Calculated properties

r2SCAN gives BaPt2In5 [Immm] an absorption cross section per unit volume of a small sphere in water from 400 to 700 nm of 19 μm²/μm³ and an absorption cross section per unit volume of a small sphere in water from 700 to 1350 nm of 3.7 μm²/μm³.

r2SCAN predicts that hexagonal ZrTi$_2$B$_6$ [P6/mmm] has an absorption cross section per unit volume of a small sphere in water from 400 to 700 nm of 15 μm²/μm³ and an absorption cross section per unit volume of a small sphere in water from 700 to 1350 nm of 4.4 μm²/μm³.

r2SCAN gives V6NiIr [Pm-3] an absorption cross section per unit volume of a small sphere in water from 400 to 700 nm of 10 μm²/μm³ and an absorption cross section per unit volume of a small sphere in water from 700 to 1350 nm of 2.4 μm²/μm³.

r2SCAN gives tetragonal SrPd$_4$Sn$_2$ [I4/mcm] an absorption cross section per unit volume of a small sphere in water from 400 to 700 nm of 26 μm²/μm³ and an absorption cross section per unit volume of a small sphere in water from 700 to 1350 nm of 6.7 μm²/μm³.

r2SCAN gives orthorhombic Ca$_6$Mg$_5$Al [Immm] an absorption cross section per unit volume of a small sphere in water from 400 to 700 nm of 31 μm²/μm³ and an absorption cross section per unit volume of a small sphere in water from 700 to 1350 nm of 8.2 μm²/μm³.

r2SCAN gives tetragonal LaZn$_3$Ga [I4mm] an absorption cross section per unit volume of a small sphere in water from 400 to 700 nm of 16 μm²/μm³ and an absorption cross section per unit volume of a small sphere in water from 700 to 1350 nm of 6.5 μm²/μm³.

r2SCAN predicts that Pd8AlGe2 [Immm] has an absorption cross section per unit volume of a small sphere in water from 400 to 700 nm of 17 μm²/μm³ and an absorption cross section per unit volume of a small sphere in water from 700 to 1350 nm of 4.5 μm²/μm³.

r2SCAN gives trigonal HfNb$_2$C$_3$ [P-3m1] an absorption cross section per unit volume of a small sphere in water from 400 to 700 nm of 16 μm²/μm³ and an absorption cross section per unit volume of a small sphere in water from 700 to 1350 nm of 8.0 μm²/μm³.

r2SCAN predicts that cubic ScPdGa$_3$ [Pm-3m] has an absorption cross section per unit volume of a small sphere in water from 400 to 700 nm of 14 μm²/μm³ and an absorption cross section per unit volume of a small sphere in water from 700 to 1350 nm of 4.7 μm²/μm³.

r2SCAN gives hexagonal La$_3$RhIr$_2$Sn$_3$ [P-62m] an absorption cross section per unit volume of a small sphere in water from 400 to 700 nm of 13 μm²/μm³ and an absorption cross section per unit volume of a small sphere in water from 700 to 1350 nm of 5.0 μm²/μm³.

r2SCAN gives monoclinic TiPd$_3$In [C2/c] an absorption cross section per unit volume of a small sphere in water from 400 to 700 nm of 12 μm²/μm³ and an absorption cross section per unit volume of a small sphere in water from 700 to 1350 nm of 4.6 μm²/μm³.

r2SCAN gives YMoRu [Imma] an absorption cross section per unit volume of a small sphere in water from 400 to 700 nm of 11 μm²/μm³ and an absorption cross section per unit volume of a small sphere in water from 700 to 1350 nm of 3.7 μm²/μm³.

r2SCAN gives orthorhombic Y$_2$Ni$_2$Pd [Immm] an absorption cross section per unit volume of a small sphere in water from 400 to 700 nm of 16 μm²/μm³ and an absorption cross section per unit volume of a small sphere in water from 700 to 1350 nm of 5.9 μm²/μm³.

r2SCAN gives orthorhombic La$_2$NiIr [Amm2] an absorption cross section per unit volume of a small sphere in water from 400 to 700 nm of 13 μm²/μm³ and an absorption cross section per unit volume of a small sphere in water from 700 to 1350 nm of 4.2 μm²/μm³.

r2SCAN gives orthorhombic Zr$_5$Ga$_2$Sn$_2$ [Cmce] an absorption cross section per unit volume of a small sphere in water from 400 to 700 nm of 15 μm²/μm³ and an absorption cross section per unit volume of a small sphere in water from 700 to 1350 nm of 6.0 μm²/μm³.

r2SCAN gives La4Mg3Ir2 [P2/m] an absorption cross section per unit volume of a small sphere in water from 400 to 700 nm of 21 μm²/μm³ and an absorption cross section per unit volume of a small sphere in water from 700 to 1350 nm of 6.2 μm²/μm³.

r2SCAN predicts that trigonal CaLaMg$_2$In$_2$ [P-3m1] has an absorption cross section per unit volume of a small sphere in water from 400 to 700 nm of 21 μm²/μm³ and an absorption cross section per unit volume of a small sphere in water from 700 to 1350 nm of 6.1 μm²/μm³.

r2SCAN predicts that Sc2Pd2Ga3Ge [Cm] has an absorption cross section per unit volume of a small sphere in water from 400 to 700 nm of 14 μm²/μm³ and an absorption cross section per unit volume of a small sphere in water from 700 to 1350 nm of 4.9 μm²/μm³.

r2SCAN predicts that La2Pd2In [P4/mbm] has an absorption cross section per unit volume of a small sphere in water from 400 to 700 nm of 19 μm²/μm³ and an absorption cross section per unit volume of a small sphere in water from 700 to 1350 nm of 6.9 μm²/μm³.

r2SCAN predicts that hexagonal Rh$_2$SnBi [P-6m2] has an absorption cross section per unit volume of a small sphere in water from 400 to 700 nm of 20 μm²/μm³ and an absorption cross section per unit volume of a small sphere in water from 700 to 1350 nm of 6.1 μm²/μm³.

r2SCAN predicts that orthorhombic La$_3$YCu$_2$ [Pmc2$_1$] has an absorption cross section per unit volume of a small sphere in water from 400 to 700 nm of 20 μm²/μm³ and an absorption cross section per unit volume of a small sphere in water from 700 to 1350 nm of 4.3 μm²/μm³.

r2SCAN predicts that tetragonal Mg$_5$AgIn [P4/mmm] has an absorption cross section per unit volume of a small sphere in water from 400 to 700 nm of 8.6 μm²/μm³ and an absorption cross section per unit volume of a small sphere in water from 700 to 1350 nm of 2.3 μm²/μm³.

r2SCAN predicts that tetragonal CoCuAs [P4/nmm] has an absorption cross section per unit volume of a small sphere in water from 400 to 700 nm of 17 μm²/μm³ and an absorption cross section per unit volume of a small sphere in water from 700 to 1350 nm of 6.1 μm²/μm³.

r2SCAN gives orthorhombic CaPd$_2$Zn$_{10}$ [Fmmm] an absorption cross section per unit volume of a small sphere in water from 400 to 700 nm of 18 μm²/μm³ and an absorption cross section per unit volume of a small sphere in water from 700 to 1350 nm of 2.2 μm²/μm³.